| Crystal | Symmetry | Method | Result |
|---|---|---|---|
| FrLiCdTe2 | I-4m2 | r2SCAN + SOC | ΔSO 0.89 eV; valence-band spin-splitting energy 0.00 meV; conduction-band spin splitting 1 meV; spin-splitting coefficient α for conduction electrons 0.18 eV Å |
| BaNiH6 | R-3m | r2SCAN + SOC | ΔSO 0.099 eV; valence-band spin-splitting energy 0.00 meV; spin-splitting parameter α of the valence band 0.00 eV Å; conduction-band spin splitting 0.00 meV; spin-splitting coefficient α for conduction electrons 0.00 eV Å |
| Zn2Si2AsP3 | C2 | r2SCAN + SOC | ΔSO 0.12 eV; valence-band spin-splitting energy 2 meV; spin-splitting parameter α of the valence band 0.18 eV Å; conduction-band spin splitting 0.00 meV |
| MgBeTe2 | I-42d | r2SCAN + SOC | ΔSO 0.87 eV; valence-band spin-splitting energy 0.00 meV; conduction-band spin splitting 0.00 meV |
| AgInTeS | I212121 | r2SCAN + SOC | ΔSO 0.37 eV; valence-band spin-splitting energy 0.00 meV; spin-splitting parameter α of the valence band 0.17 eV Å; conduction-band spin splitting 0.00 meV; spin-splitting coefficient α for conduction electrons 0.07 eV Å |
| MgZnS2 | Pmc21 | r2SCAN + SOC | ΔSO 0.067 eV; valence-band spin-splitting energy 0.00 meV; conduction-band spin splitting 0.00 meV |